B₆P in R-3m, No. 166, H interstitial defect (Hᵢ) by r²SCAN with HSE06 band edges → zero phonon line (hole capture at charge -1) 1.97 eV, relaxation energy (hole capture at charge -1) 0.16 eV, mean phonon energy (hole capture at charge -1) 162 meV, classical barrier to nonradiative capture (hole capture at charge -1) 5.22 eV, emission peak if radiative (hole capture at charge -1) 1.81 eV, emission width at 300 K (hole capture at charge -1) 0.38 eV
Li3NbO4 in Pmn21 by r2SCAN meta-GGA → shear modulus 30.6 GPa, Young's modulus 79.0 GPa, Poisson ratio 0.29, density 3.31 g/cm³, hydrostatic bulk modulus 59.9 GPa, universal anisotropy index 1.0
ordered LaSe₀.₇₅S₀.₂₅ in Cmmm, No. 65 by r²SCAN+rVV10 → volume 27 Å³/atom
Re₂WZrN₆ in Ama2, No. 40 by Boltzmann equation in r²SCAN → share of the lattice thermal conductivity that is tunnelling between modes at 300 K by the Boltzmann equation in r2SCAN 0.35 %, mean width of the phonons, as a share of their frequency, at 300 K by the Boltzmann equation in r2SCAN 0.26 %
La₂CCl in R-3m, No. 166 by DFT (PBEsol) → resistivity times mean free path, ρλ (in the basal plane) 15.44 10⁻¹⁶ Ω m², resistivity times mean free path, ρλ (along c) 61.69 10⁻¹⁶ Ω m²
C₁₈H₂₀CuN₆O₈ in P-1, No. 2 by HSE06 hybrid DFT → sizes of the largest moments within atomic spheres (Cu) 0.78 μB
PdNb₃Ti₄ in Pmmm, No. 47 by r2SCAN meta-GGA → volume 17 Å³/atom
zircon-type VScO₄, Cl-for-O substitution (Cl_O), at the chemical potential limit most favorable to the defect by r²SCAN with HSE06 band edges (remark: further charges may be stable) → formation energy with Fermi level in mid gap 1.46 eV
Zn₆AuCa₂ in P-3m1, No. 164 by r2SCAN meta-GGA → energy of formation -0.3 eV/atom
Ga₃Au₄AgLa₂ in P-4m2, No. 115 by r2SCAN meta-GGA → reflectance (450 nm) 43 %, reflectance (550 nm) 59 %, reflectance (633 nm) 62 %, reflectance (650 nm) 64 %
(0 0 1)-oriented Tl₃Ba₅O surface in P4/nmm, No. 129 by r2SCAN meta-GGA → work function 2.5 eV
Ca2BiSbO6 in R3, holes by HSE06+SOC → highest power factor over relaxation time (300 K) 23 ×10¹⁰ W/(m K² s), highest power factor over relaxation time (600 K) 36 ×10¹⁰ W/(m K² s), highest power factor over relaxation time (900 K) 40 ×10¹⁰ W/(m K² s)